DFT results

Crystal  Space group  Method  Result
ordered CdSn0.5Ge0.5P2  I-4, No. 82  HSE06 with spin–orbit coupling  intrinsic conductivity normalised by the relaxation time τ at 900 K 0.00058 ×10¹⁸ per Ω m s
Ge3PtSr  I4mm, No. 107  HSE06 with spin–orbit coupling  undoped electrical conductivity over relaxation time along the a axis at 300 K 510 ×10¹⁸ per Ω m s; undoped electrical conductivity over relaxation time along the a axis at 600 K 520 ×10¹⁸ per Ω m s; undoped electrical conductivity over relaxation time along the a axis at 900 K 520 ×10¹⁸ per Ω m s; undoped electrical conductivity over relaxation time along the c axis at 300 K 370 ×10¹⁸ per Ω m s; undoped electrical conductivity over relaxation time along the c axis at 600 K 370 ×10¹⁸ per Ω m s; undoped electrical conductivity over relaxation time along the c axis at 900 K 370 ×10¹⁸ per Ω m s